Compound	Symmetry	Theory	Remark	Result
NbSb<sub>2</sub>	C2/m	r2SCAN + SOC	The undoped crystal's own electrons and holes change the coefficient by 10 μV/K or more up to 10²⁰ per cm³ at 300 K, up to 10²¹ at 600 K and up to 10²¹ at 900 K, and the second set's often at heavier doping and lower temperature too. Those values, of which some even have their sign reversed, hang on the overlap, and on giving electrons and holes the same relaxation time. HSE06 gives these bands no gap	undoped electrical conductivity normalised by relaxation time τ (third principal axis, 300 K) 20 ×10¹⁸ per Ω m s; undoped electrical conductivity normalised by relaxation time τ (third principal axis, 600 K) 26 ×10¹⁸ per Ω m s; undoped electrical conductivity normalised by relaxation time τ (third principal axis, 900 K) 33 ×10¹⁸ per Ω m s
K<sub>4</sub>CdAs<sub>2</sub>	R-3m	HSE06 + SOC	-	intrinsic σ/τ along the a axis at 900 K 0.0053 ×10¹⁸ per Ω m s; σ<sub>cc</sub>/τ at zero doping and T = 900 K 0.0065 ×10¹⁸ per Ω m s
Ge<sub>2</sub>SeS	R3m	r2SCAN + SOC	The undoped crystal's own electrons and holes change the coefficient by 10 μV/K or more up to 10¹⁹ per cm³ at 600 K and up to 10²⁰ at 900 K, and the second set's often at heavier doping and lower temperature too. Those values, of which some even have their sign reversed, hang on the gap, and on giving electrons and holes the same relaxation time. r2SCAN usually makes a gap too narrow. HSE06 gives these bands a gap of 0.64 eV	intrinsic σ/τ along the a axis at 300 K 0.0018 ×10¹⁸ per Ω m s; intrinsic σ/τ along the a axis at 600 K 0.19 ×10¹⁸ per Ω m s; intrinsic σ/τ along the a axis at 900 K 1.1 ×10¹⁸ per Ω m s; σ<sub>cc</sub>/τ at zero doping and T = 600 K 0.35 ×10¹⁸ per Ω m s; σ<sub>cc</sub>/τ at zero doping and T = 900 K 2.0 ×10¹⁸ per Ω m s
Ag2Sc2TiS6	P-31m	r2SCAN + SOC	The undoped crystal's own electrons and holes change the coefficient by 10 μV/K or more up to 10¹⁸ per cm³ at 600 K and up to 10¹⁹ at 900 K, and the second set's often at heavier doping and lower temperature too. Those values hang on the gap, and on giving electrons and holes the same relaxation time. r2SCAN usually makes a gap too narrow. HSE06 gives these bands a gap of 1.23 eV	intrinsic σ/τ at 600 K 0.017 ×10¹⁸ per Ω m s; intrinsic σ/τ at 900 K 0.30 ×10¹⁸ per Ω m s
ErHCl	R-3m	HSE06	-	intrinsic σ/τ along the a axis at 300 K 71 ×10¹⁸ per Ω m s; intrinsic σ/τ along the a axis at 600 K 74 ×10¹⁸ per Ω m s; intrinsic σ/τ along the a axis at 900 K 77 ×10¹⁸ per Ω m s; σ<sub>cc</sub>/τ at zero doping and T = 300 K 3.4 ×10¹⁸ per Ω m s; σ<sub>cc</sub>/τ at zero doping and T = 600 K 2.6 ×10¹⁸ per Ω m s; σ<sub>cc</sub>/τ at zero doping and T = 900 K 2.1 ×10¹⁸ per Ω m s
MoO3	Cmcm	HSE06 + SOC	-	intrinsic σ/τ at 600 K 0.00051 ×10¹⁸ per Ω m s; intrinsic σ/τ at 900 K 0.027 ×10¹⁸ per Ω m s
AgIn(SeO<sub>4</sub>)<sub>2</sub>	C2/m	r2SCAN + SOC	The undoped crystal's own electrons and holes change the coefficient by 10 μV/K or more up to 10¹⁸ per cm³ at 900 K, and the second set's often at heavier doping and lower temperature too. Those values hang on the gap, and on giving electrons and holes the same relaxation time. r2SCAN usually makes a gap too narrow. HSE06 gives these bands a gap of 2.76 eV; The holes are so heavy that they may hop rather than move in bands, which the calculation assumes	intrinsic conductivity per unit relaxation time (σ/τ) along the best-conducting principal axis at T = 900 K 0.0028 ×10¹⁸ per Ω m s; second-largest principal value of intrinsic σ/τ at 900 K 0.0021 ×10¹⁸ per Ω m s; undoped electrical conductivity normalised by relaxation time τ (third principal axis, 900 K) 0.0018 ×10¹⁸ per Ω m s
Ba<sub>2</sub>ZnBi<sub>2</sub>	Ibam	HSE06 + SOC	-	intrinsic σ/τ at 300 K 4.6 ×10¹⁸ per Ω m s; intrinsic σ/τ at 600 K 6.9 ×10¹⁸ per Ω m s; intrinsic σ/τ at 900 K 10 ×10¹⁸ per Ω m s
SrYCuTe3 (strontium yttrium copper telluride)	Cmcm	r2SCAN + SOC	The undoped crystal's own electrons and holes change the coefficient by 10 μV/K or more up to 10¹⁹ per cm³ at 900 K, and the second set's often at heavier doping and lower temperature too. Those values hang on the gap, and on giving electrons and holes the same relaxation time. r2SCAN usually makes a gap too narrow. HSE06 gives these bands a gap of 0.97 eV	intrinsic σ/τ at 600 K 0.0056 ×10¹⁸ per Ω m s; intrinsic σ/τ at 900 K 0.089 ×10¹⁸ per Ω m s
Cu<sub>2</sub>ZnSnSe<sub>2</sub>S<sub>2</sub>	Fmm2	r2SCAN + SOC	The undoped crystal's own electrons and holes change the coefficient by 10 μV/K or more up to 10¹⁸ per cm³ at 300 K, up to 10¹⁹ at 600 K and up to 10²⁰ at 900 K, and the second set's often at heavier doping and lower temperature too. Those values, of which some even have their sign reversed, hang on the gap, and on giving electrons and holes the same relaxation time. r2SCAN usually makes a gap too narrow. HSE06 gives these bands a gap of 0.82 eV	intrinsic σ/τ along the a axis at 300 K 0.095 ×10¹⁸ per Ω m s; intrinsic σ/τ along the a axis at 600 K 0.82 ×10¹⁸ per Ω m s; intrinsic σ/τ along the a axis at 900 K 2.3 ×10¹⁸ per Ω m s; intrinsic electrical conductivity in the b direction divided by the relaxation time at 300 K 0.065 ×10¹⁸ per Ω m s; intrinsic electrical conductivity in the b direction divided by the relaxation time at 600 K 0.67 ×10¹⁸ per Ω m s; intrinsic electrical conductivity in the b direction divided by the relaxation time at 900 K 2.0 ×10¹⁸ per Ω m s
Hf<sub>2</sub>TiPd<sub>4</sub>As<sub>4</sub>	Pm	r2SCAN + SOC	The undoped crystal's own electrons and holes change the coefficient by 10 μV/K or more up to 10²⁰ per cm³ at 300 K, up to 10²¹ at 600 K and up to 10²¹ at 900 K, and the second set's often at heavier doping and lower temperature too. Those values hang on the overlap, and on giving electrons and holes the same relaxation time. r2SCAN can close a real gap. HSE06 gives these bands no gap	undoped electrical conductivity normalised by relaxation time τ (third principal axis, 300 K) 4.9 ×10¹⁸ per Ω m s; undoped electrical conductivity normalised by relaxation time τ (third principal axis, 600 K) 6.9 ×10¹⁸ per Ω m s; undoped electrical conductivity normalised by relaxation time τ (third principal axis, 900 K) 9.3 ×10¹⁸ per Ω m s
LiBiPd<sub>2</sub>O<sub>4</sub>	P4/nmm	HSE06 + SOC	-	intrinsic σ/τ along the a axis at 900 K 0.00020 ×10¹⁸ per Ω m s; σ<sub>cc</sub>/τ at zero doping and T = 900 K 0.00021 ×10¹⁸ per Ω m s
SrCdGe	Pnma	r2SCAN + SOC	The undoped crystal's own electrons and holes change the coefficient by 10 μV/K or more up to 10²⁰ per cm³ at 300 K, up to 10²⁰ at 600 K and up to 10²¹ at 900 K, and the second set's often at heavier doping and lower temperature too. Those values, of which some even have their sign reversed, hang on the overlap, and on giving electrons and holes the same relaxation time. r2SCAN can close a real gap. HSE06 gives these bands no gap	σ<sub>cc</sub>/τ at zero doping and T = 300 K 29 ×10¹⁸ per Ω m s; σ<sub>cc</sub>/τ at zero doping and T = 600 K 36 ×10¹⁸ per Ω m s; σ<sub>cc</sub>/τ at zero doping and T = 900 K 44 ×10¹⁸ per Ω m s
PtSnTe	Pca2<sub>1</sub>	r2SCAN + SOC	The undoped crystal's own electrons and holes change the coefficient by 10 μV/K or more up to 10¹⁹ per cm³ at 300 K, up to 10²⁰ at 600 K and up to 10²⁰ at 900 K, and the second set's often at heavier doping and lower temperature too. Those values hang on the gap, and on giving electrons and holes the same relaxation time. r2SCAN usually makes a gap too narrow. HSE06 gives these bands a gap of 0.17 eV	intrinsic σ/τ along the a axis at 300 K 0.89 ×10¹⁸ per Ω m s; intrinsic σ/τ along the a axis at 600 K 4.2 ×10¹⁸ per Ω m s; intrinsic σ/τ along the a axis at 900 K 9.4 ×10¹⁸ per Ω m s; intrinsic electrical conductivity in the b direction divided by the relaxation time at 300 K 0.75 ×10¹⁸ per Ω m s; intrinsic electrical conductivity in the b direction divided by the relaxation time at 600 K 3.5 ×10¹⁸ per Ω m s; intrinsic electrical conductivity in the b direction divided by the relaxation time at 900 K 8.2 ×10¹⁸ per Ω m s
YAg<sub>2</sub>SbS<sub>4</sub>	P2/m	HSE06 + SOC	-	intrinsic σ/τ at 600 K 0.0021 ×10¹⁸ per Ω m s; intrinsic σ/τ at 900 K 0.059 ×10¹⁸ per Ω m s
LaInTe<sub>2</sub>	Amm2	r2SCAN + SOC	The undoped crystal's own electrons and holes change the coefficient by 10 μV/K or more up to 10¹⁹ per cm³ at 600 K and up to 10²⁰ at 900 K, and the second set's often at heavier doping and lower temperature too. Those values, of which some even have their sign reversed, hang on the gap, and on giving electrons and holes the same relaxation time. r2SCAN usually makes a gap too narrow. HSE06 gives these bands a gap of 0.41 eV	intrinsic σ/τ along the a axis at 300 K 0.032 ×10¹⁸ per Ω m s; intrinsic σ/τ along the a axis at 600 K 1.1 ×10¹⁸ per Ω m s; intrinsic σ/τ along the a axis at 900 K 4.2 ×10¹⁸ per Ω m s; intrinsic electrical conductivity in the b direction divided by the relaxation time at 300 K 0.013 ×10¹⁸ per Ω m s; intrinsic electrical conductivity in the b direction divided by the relaxation time at 600 K 0.56 ×10¹⁸ per Ω m s; intrinsic electrical conductivity in the b direction divided by the relaxation time at 900 K 2.6 ×10¹⁸ per Ω m s
Ti<sub>3</sub>Pd<sub>4</sub>Sb<sub>4</sub>	I-42m	r2SCAN + SOC	The undoped crystal's own electrons and holes change the coefficient by 10 μV/K or more up to 10¹⁸ per cm³ at 600 K and up to 10¹⁹ at 900 K, and the second set's often at heavier doping and lower temperature too. Those values hang on the gap, and on giving electrons and holes the same relaxation time	intrinsic σ/τ along the a axis at 600 K 0.014 ×10¹⁸ per Ω m s; intrinsic σ/τ along the a axis at 900 K 0.26 ×10¹⁸ per Ω m s; σ<sub>cc</sub>/τ at zero doping and T = 600 K 0.011 ×10¹⁸ per Ω m s; σ<sub>cc</sub>/τ at zero doping and T = 900 K 0.20 ×10¹⁸ per Ω m s
CaLa<sub>2</sub>Te<sub>4</sub>	I-42d	r2SCAN + SOC	-	intrinsic σ/τ at 600 K 1.3e-05 ×10¹⁸ per Ω m s; intrinsic σ/τ at 900 K 0.0020 ×10¹⁸ per Ω m s
CaBiO<sub>3</sub>	P2<sub>1</sub>/c	HSE06 + SOC	-	intrinsic conductivity per unit relaxation time (σ/τ) along the best-conducting principal axis at T = 900 K 0.0019 ×10¹⁸ per Ω m s; second-largest principal value of intrinsic σ/τ at 900 K 0.0016 ×10¹⁸ per Ω m s; undoped electrical conductivity normalised by relaxation time τ (third principal axis, 900 K) 0.00052 ×10¹⁸ per Ω m s
KHgSb	P6<sub>3</sub>/mmc	r2SCAN + SOC	The undoped crystal's own electrons and holes change the coefficient by 10 μV/K or more up to 10¹⁸ per cm³ at 300 K, up to 10²⁰ at 600 K and up to 10²⁰ at 900 K, and the second set's often at heavier doping and lower temperature too. Those values, of which some even have their sign reversed, hang on the gap, and on giving electrons and holes the same relaxation time. r2SCAN usually makes a gap too narrow. HSE06 gives these bands a gap of 0.29 eV	intrinsic σ/τ at 300 K 0.14 ×10¹⁸ per Ω m s; intrinsic σ/τ at 600 K 1.7 ×10¹⁸ per Ω m s; intrinsic σ/τ at 900 K 4.6 ×10¹⁸ per Ω m s
Sr<sub>2</sub>SnTe<sub>2</sub>S<sub>2</sub>	P2<sub>1</sub>/m	r2SCAN + SOC	The undoped crystal's own electrons and holes change the coefficient by 10 μV/K or more up to 10¹⁸ per cm³ at 600 K and up to 10¹⁹ at 900 K, and the second set's often at heavier doping and lower temperature too. Those values, of which some even have their sign reversed, hang on the gap, and on giving electrons and holes the same relaxation time. r2SCAN usually makes a gap too narrow. HSE06 gives these bands a gap of 0.87 eV	undoped electrical conductivity normalised by relaxation time τ (third principal axis, 300 K) 1.9e-05 ×10¹⁸ per Ω m s; undoped electrical conductivity normalised by relaxation time τ (third principal axis, 600 K) 0.0083 ×10¹⁸ per Ω m s; undoped electrical conductivity normalised by relaxation time τ (third principal axis, 900 K) 0.078 ×10¹⁸ per Ω m s
Mg2Si2As3P	C2	r2SCAN + SOC	-	intrinsic conductivity per unit relaxation time (σ/τ) along the best-conducting principal axis at T = 900 K 0.00046 ×10¹⁸ per Ω m s; second-largest principal value of intrinsic σ/τ at 900 K 0.00044 ×10¹⁸ per Ω m s; undoped electrical conductivity normalised by relaxation time τ (third principal axis, 900 K) 0.00043 ×10¹⁸ per Ω m s
MgB<sub>7</sub>	Imma	r2SCAN + SOC	-	intrinsic σ/τ along the a axis at 900 K 0.00048 ×10¹⁸ per Ω m s; intrinsic electrical conductivity in the b direction divided by the relaxation time at 900 K 0.00081 ×10¹⁸ per Ω m s; σ<sub>cc</sub>/τ at zero doping and T = 900 K 0.00028 ×10¹⁸ per Ω m s
DyCuSn	P63/mmc	r2SCAN + SOC	The undoped crystal's own electrons and holes change the coefficient by 10 μV/K or more up to 10²¹ per cm³ at 300 K, up to 10²¹ at 600 K and up to 10²¹ at 900 K, and the second set's often at heavier doping and lower temperature too. Those values, of which some even have their sign reversed, hang on the overlap, and on giving electrons and holes the same relaxation time. r2SCAN can close a real gap. In the DFT code and without spin-orbit coupling, HSE06 gives these bands no gap	intrinsic σ/τ along the a axis at 300 K 250 ×10¹⁸ per Ω m s; intrinsic σ/τ along the a axis at 600 K 250 ×10¹⁸ per Ω m s; intrinsic σ/τ along the a axis at 900 K 250 ×10¹⁸ per Ω m s; σ<sub>cc</sub>/τ at zero doping and T = 300 K 98 ×10¹⁸ per Ω m s; σ<sub>cc</sub>/τ at zero doping and T = 600 K 100 ×10¹⁸ per Ω m s; σ<sub>cc</sub>/τ at zero doping and T = 900 K 110 ×10¹⁸ per Ω m s
Ti<sub>2</sub>FeNiSb<sub>2</sub>	R3m	r2SCAN + SOC	The undoped crystal's own electrons and holes change the coefficient by 10 μV/K or more up to 10¹⁹ per cm³ at 900 K, and the second set's often at heavier doping and lower temperature too. Those values hang on the gap, and on giving electrons and holes the same relaxation time. HSE06 gives these bands a gap of 1.50 eV	intrinsic σ/τ along the a axis at 600 K 0.00055 ×10¹⁸ per Ω m s; intrinsic σ/τ along the a axis at 900 K 0.031 ×10¹⁸ per Ω m s; σ<sub>cc</sub>/τ at zero doping and T = 600 K 0.00059 ×10¹⁸ per Ω m s; σ<sub>cc</sub>/τ at zero doping and T = 900 K 0.032 ×10¹⁸ per Ω m s
Sr<sub>2</sub>MgBi<sub>2</sub>	Cmc2<sub>1</sub>	HSE06 + SOC	-	σ<sub>cc</sub>/τ at zero doping and T = 300 K 9.9e-05 ×10¹⁸ per Ω m s; σ<sub>cc</sub>/τ at zero doping and T = 600 K 0.023 ×10¹⁸ per Ω m s; σ<sub>cc</sub>/τ at zero doping and T = 900 K 0.19 ×10¹⁸ per Ω m s
K<sub>2</sub>PtC<sub>2</sub>	P-3m1	HSE06 + SOC	-	intrinsic σ/τ at 900 K 0.0092 ×10¹⁸ per Ω m s
Nb<sub>2</sub>O<sub>3</sub>	R-3	r2SCAN + SOC	The undoped crystal's own electrons and holes change the coefficient by 10 μV/K or more up to 10¹⁸ per cm³ at 300 K, up to 10²⁰ at 600 K and up to 10²⁰ at 900 K, and the second set's often at heavier doping and lower temperature too. Those values hang on the gap, and on giving electrons and holes the same relaxation time. r2SCAN usually makes a gap too narrow. HSE06 gives these bands a gap of 0.49 eV	intrinsic σ/τ at 300 K 0.055 ×10¹⁸ per Ω m s; intrinsic σ/τ at 600 K 1.2 ×10¹⁸ per Ω m s; intrinsic σ/τ at 900 K 3.3 ×10¹⁸ per Ω m s
SrBiO<sub>3</sub>	P2<sub>1</sub>/c	r2SCAN + SOC	The undoped crystal's own electrons and holes change the coefficient by 10 μV/K or more up to 10¹⁸ per cm³ at 600 K and up to 10¹⁹ at 900 K, and the second set's often at heavier doping and lower temperature too. Those values, of which some even have their sign reversed, hang on the gap, and on giving electrons and holes the same relaxation time. r2SCAN usually makes a gap too narrow. HSE06 gives these bands a gap of 1.06 eV	intrinsic conductivity per unit relaxation time (σ/τ) along the best-conducting principal axis at T = 600 K 0.028 ×10¹⁸ per Ω m s; intrinsic conductivity per unit relaxation time (σ/τ) along the best-conducting principal axis at T = 900 K 0.35 ×10¹⁸ per Ω m s; second-largest principal value of intrinsic σ/τ at 600 K 0.025 ×10¹⁸ per Ω m s; second-largest principal value of intrinsic σ/τ at 900 K 0.32 ×10¹⁸ per Ω m s; undoped electrical conductivity normalised by relaxation time τ (third principal axis, 600 K) 0.015 ×10¹⁸ per Ω m s; undoped electrical conductivity normalised by relaxation time τ (third principal axis, 900 K) 0.21 ×10¹⁸ per Ω m s
MoS2	P-6m2	r2SCAN + SOC	-	intrinsic σ/τ along the a axis at 900 K 0.0037 ×10¹⁸ per Ω m s; σ<sub>cc</sub>/τ at zero doping and T = 900 K 0.0026 ×10¹⁸ per Ω m s
CdTe	P6<sub>4</sub>22	r2SCAN + SOC	The undoped crystal's own electrons and holes change the coefficient by 10 μV/K or more up to 10¹⁹ per cm³ at 900 K, and the second set's often at heavier doping and lower temperature too. Those values hang on the gap, and on giving electrons and holes the same relaxation time. r2SCAN usually makes a gap too narrow. HSE06 gives these bands a gap of 0.81 eV	intrinsic σ/τ along the a axis at 300 K 1.6e-05 ×10¹⁸ per Ω m s; intrinsic σ/τ along the a axis at 600 K 0.012 ×10¹⁸ per Ω m s; intrinsic σ/τ along the a axis at 900 K 0.13 ×10¹⁸ per Ω m s; σ<sub>cc</sub>/τ at zero doping and T = 900 K 0.20 ×10¹⁸ per Ω m s
Rh<sub>2</sub>MoO<sub>6</sub>	P4<sub>2</sub>/mnm	r2SCAN + SOC	The undoped crystal's own electrons and holes change the coefficient by 10 μV/K or more up to 10²¹ per cm³ at 300 K, up to 10²¹ at 600 K and up to 10²¹ at 900 K, and the second set's often at heavier doping and lower temperature too. Those values, of which some even have their sign reversed, hang on the overlap, and on giving electrons and holes the same relaxation time. r2SCAN can close a real gap. HSE06 gives these bands a gap of 0.63 eV	intrinsic σ/τ along the a axis at 300 K 25 ×10¹⁸ per Ω m s; intrinsic σ/τ along the a axis at 600 K 34 ×10¹⁸ per Ω m s; intrinsic σ/τ along the a axis at 900 K 47 ×10¹⁸ per Ω m s; σ<sub>cc</sub>/τ at zero doping and T = 300 K 31 ×10¹⁸ per Ω m s; σ<sub>cc</sub>/τ at zero doping and T = 600 K 33 ×10¹⁸ per Ω m s; σ<sub>cc</sub>/τ at zero doping and T = 900 K 35 ×10¹⁸ per Ω m s